Computed values

Crystal, Symmetry, Case, Method, Remark, Result
orthorhombic MnFeCo6B4 (manganese iron cobalt boride), "Amm2, #38", -, MACE-MPA-0 (machine-learned potential), -, isotropic aggregate VS 3.961 km/s; θD from the mean sound velocity 636.3 K
tetragonal AgZn2GaO4 (silver zinc gallium oxide), "I-42m, #121", -, r²SCAN with spin–orbit coupling, -, spin-orbit-induced spin splitting in the valence band 45 meV; energy separation of the spin-split conduction bands 0.00 meV
monoclinic ScLiP2O7, "P21, #4", -, r2SCAN, -, E_above_hull 0.0 meV atom⁻¹; cohesive energy per atom 5.78 eV atom⁻¹; density 2.72 g/cc
In4AlN5, P3m1, -, r2SCAN, -, net spin moment 0.00 Bohr magnetons per atom
La3YMg4, P4/mmm, -, r2SCAN, -, mean Bader atomic volume of lanthanum 32.8 Å³; mean Bader atomic volume of yttrium 24.7 Å³; mean Bader atomic volume of magnesium 30.2 Å³
orthorhombic PtCu5Au6 intermetallic, "Immm, #71", -, r2SCAN, -, "mean ε2 over 800–2500 nm (interband only, no Drude term) 24"
triclinic RhSi3As2, "P1, #1", -, r²SCAN shifted to the HSE06 gap, -, long-wavelength refractive index 4.10; ε∞ 16.8; 589 nm refractive index 4.61; double refraction at long wavelengths 0.257; birefringence Δn at 589 nm 0.577; energy at which direct absorption first reaches 1 per micrometre 1.36 eV
tetragonal Nb5FeRu10B4 (niobium iron ruthenium boride), "P4/m, #83", -, r2SCAN, -, occupation n_2p per B atom 2.4; occupied B 2p band center relative to the Fermi level -4.57 eV
CaAg8Ga4, I4/mmm, -, r2SCAN, -, "Drude plasma frequency 5.22 eV; vF,rms 8.47 ×10⁵ m/s; resistivity–mean free path product (ρλ) 16.6 ×10⁻¹⁶ Ω m²; min. plasma freq. 4.71 eV; largest principal value of ωp 6.12 eV; resistivity–mean free path product along the best axis 12.2 ×10⁻¹⁶ Ω m²"
Zn0.9Cd0.1Te, P63mc, random alloy, HSE06, -, calculated VBM–CBM gap 2.24 eV
Nb5NiRu6, Immm, -, r2SCAN, -, ε1 at 633 nm 12; absorptive part ε2 of the complex permittivity for 633 nm light 38
tetragonal Ta2Pt9Al intermetallic, "P4/mmm, #123", -, r2SCAN, -, R at λ = 450 nm 60 %; R at λ = 550 nm 56 %; R at λ = 633 nm 55 %; R at λ = 650 nm 53 %
monoclinic C19H16BrOP, "P21, #4", -, r²SCAN+rVV10, -, VB1–VB2 splitting 0.00 eV
BaNiPF, P4/nmm, -, MACE-MPA-0 (machine-learned potential), doubtful: it relaxed to a cell whose proportions differ from the given one's by over 8%, bulk modulus K 91 GPa
orthorhombic HfGe (hafnium germanide), "Pnma, #62", -, r2SCAN, -, blueshift of the highest-frequency Raman-active mode under 1% linear compression 13.7 cm⁻¹
monoclinic La5Ru2 intermetallic, "C2/c, #15", -, r2SCAN, -, Vzz at the Ru nucleus 11.6 ×10²¹ V/m²; (Vxx − Vyy)/Vzz at the Ru site 0.24; magnitude of e²qQ/h at the Ru site 129 MHz; Ru NQR frequency ν_NQR (highest line) 38.3 MHz